compound, space group, method, result
Bi2 Pb1 Ra2, Immm, PBEsol, logarithmically averaged phonon energy ħω_log 5.2 meV; London penetration depth λ_L in the clean limit 87 nm; superconducting coherence length in the clean limit 132 nm; superconducting gap variation over the Fermi surface 38 %; twice the first moment of the Eliashberg function α²F(ω) 32 meV²
Mn1 O6 Ru1 V1, P312, r²SCAN+U, largest atomic magnetic moment 3.87 Bohr magnetons; saturation magnetisation μ_0M_s 0.25 T; unsigned degree of spin polarisation at E_F 100 %; E(lowest non-FM order) − E(FM) 70 meV per magnetic atom
Mg1 Mo2 O4, Fd-3m, r²SCAN+U+rVV10, magnetic moment 0.00 μB/atom
2H-CuYO2, -, PBEsol, bulk modulus K 127 GPa